Computed values

We ran DFT (r2SCAN) on tetragonal YAg2Ga2 (space group I4/mmm, #139) and found that its interband ε2 (0.5 eV) is 44, its interband ε2 (0.75 eV) is 30, its interband ε2 (1 eV) is 30, its interband ε2 (1.25 eV) is 14, its interband ε2 (1.5 eV) is 12 and its interband ε2 (2 eV) is 8.4.

When the (10-3) surface of Sr13Rh2 (space group P-1) (ending in Sr over Sr11Rh2) is calculated with DFT (r2SCAN), the outer atoms move out from slab middle (Sr) is -0.12 Å.

We ran r2SCAN+rVV10 shifted to the HSE06 gap on Ba2Ca3Bi4 (space group P21/c) and found that its calculated onset above band gap is 0.32 eV, its onset of direct absorption at 10 per μm is 1.26 eV, its direct absorption at 589 nm is 48 per μm and its efficiency of an ideal solar cell 0.5 μm thick by direct absorption is 14.1 %.

When triclinic C16H12MnN2O4 (space group P-1, #2) is calculated with r2SCAN+rVV10, the bulk over shear modulus is 2.52, the longitudinal sound speed is 4.95 km/s, the transverse sound speed is 2.52 km/s, the mean sound speed is 2.82 km/s, the Debye temperature is 399 K and the minimum lattice thermal conductivity is 1.3 W/(m K).

When the In_Mg defect in chalcopyrite MgGeAs2 is calculated with a hydrogen-like model (on r2SCAN's band mass) (remark: a hydrogen-like estimate), the defect's donor level, below the conduction-band bottom is 0.01 eV and the defect's deepest level, from the nearer band edge is 0.01 eV.

We ran r2SCAN+rVV10 on monoclinic CsRbSnS3 (space group C2/m, #12) and found that its shear modulus is 7.2 GPa, its Young's modulus is 19.0 GPa, its Poisson ratio is 0.33, its density is 3.55 g/cm³, its hydrostatic bulk modulus is 18.1 GPa and its universal anisotropy index is 4.2.

When monoclinic CoRuCu10 (space group Cm, #8) is calculated with DFT (PBEsol), the formation energy is 0.13 eV per atom.

When Zn3Au4Sn (space group Im-3m) is calculated with PET-OMat-S (machine-learned potential), the lowest optical phonon at the zone centre (negative if imaginary) is -31.21 cm⁻¹.

We ran DFT (r2SCAN) on the (010) orthorhombic Sc3Se surface (space group Cmcm, #63) (top layer Se, then 2 Sc) and found that its outer atoms move out from slab middle (Se) is -0.25 Å.

We ran hybrid DFT (HSE06) on Al_Zr–La_Hf in ordered Hf0.5Zr0.5O2 (space group Pc, #7) (long-range-ordered alloy) (remark: the host may rearrange around Al_Zr–La_Hf(0)) and found that its binding energy (positive if they attract) (between neutral defects) is 1.42 eV.

We ran DFT (r2SCAN) on Co3Ru (space group P-6m2) and found that its vibrational free energy (50 K) is 35 meV/atom, its vibrational free energy (100 K) is 32 meV/atom, its vibrational free energy (200 K) is 17 meV/atom, its vibrational free energy (600 K) is -130 meV/atom and its vibrational free energy (1000 K) is -349 meV/atom.

We ran DFT (r2SCAN) on tetragonal Pd6AuGe (space group P4/mmm, #123) and found that its permittivity at 633 nm (ε1) is -7.0 and its permittivity at 633 nm (ε2) is 19.

We ran mBEEF on Ni2AgAl3 (space group P3m1) and found that its density of states within about 0.4 eV of the Fermi level is 0.463 states/eV per atom.

We ran AM05 on tetragonal Nb4TaMo3 (space group P4/mmm, #123) and found that its density of states within about 0.2 eV of the Fermi level is 0.812 states/eV per atom.

We ran PBEsol+DMFT at 600 K with a fixed double counting on cubic TaCo6Zn (space group Fm-3m, #225) (double counting: fixed, bands: pbesol, kelvin: 600) and found that its magnetic ions' share of the states at the poorer edge of the gap by DMFT, taken as 0 if there is no gap or a wide band sets it is 0.00 %.

We ran DFT (r2SCAN) on rhombohedral Au3SbS3 (space group R3c, #161) and found that its mean longitudinal polar phonon is 18 meV.

When triclinic C7H7NO3 (space group P-1, #2) is calculated with r2SCAN+rVV10, the electron density of states mass is 5.6 m_e, the effective density of conduction states at 300 K is 3.3e+20 per cm³, the distance to the next conduction band is 0.09 eV, the hole mass is 2.5 m_e, the hole density of states mass is 2.8 m_e and the effective density of valence states at 300 K is 1.2e+20 per cm³.

When monoclinic Tl3Bi2CrS6 (space group C2/m, #12) is calculated with r2SCAN+rVV10, the formation energy is -0.59 eV per atom.

When tetragonal Ba2AgAu4Sb3 (space group P-4m2, #115) is calculated with PBEsol+D3(BJ), the density of states within about 0.2 eV of the Fermi level is 0.273 states/eV per atom.

We ran DFT (r2SCAN) on rhombohedral CuAu4Al2 (space group R-3m, #166) and found that its permittivity at 633 nm (ε1) is -17 and its permittivity at 633 nm (ε2) is 9.1.

We ran r2SCAN+rVV10 on Sr2Ca2Bi2O (space group I4/mmm) and found that its quadrupole coupling size (Ca) is 3.96 MHz, its highest NQR line (Ca) is 0.847 MHz, its field gradient Vzz (Bi) is 2.08 ×10²¹ V/m², its field gradient's asymmetry (Bi) is 0.00, its quadrupole coupling size (Bi) is 21.2 MHz and its highest NQR line (Bi) is 3.54 MHz.

We ran r2SCAN+rVV10 with HSE06 band edges on a cubic GaSb(110)/cubic BaF2(110) junction and found that its valence offset (film less substrate) is 6.21 eV and its conduction offset (film less substrate) is -2.01 eV.

We ran DFT (r2SCAN) on tetragonal DyCu2Al2 (space group I4/mmm, #139) and found that its phonon-limited resistivity at 300 K along the best direction in r2SCAN is 9.94 μΩ cm, its ratio of the highest to the lowest resistivity by direction in r2SCAN is 1.48, its phonon-limited resistivity at 77 K by Ziman's formula in r2SCAN is 1.86 μΩ cm, its rise of the phonon-limited resistivity with temperature at 300 K in r2SCAN is 0.364 % per K, its Drude lifetime of the electrons at 300 K in r2SCAN is 11.3 fs and its plasma energy in r2SCAN is 6.25 eV.

We ran DFT (r2SCAN) on HoCuGe (space group P63mc) and found that its plasma energy is 2.1 eV, its root mean square Fermi speed is 0.48 ×10⁶ m/s, its states of both spins at Fermi level is 0.13 per eV per atom, its electron phonon coupling lambda is 0.12, its transport electron phonon coupling is 0.13 and its phonon energy below which half of the transport coupling lies is 15 meV.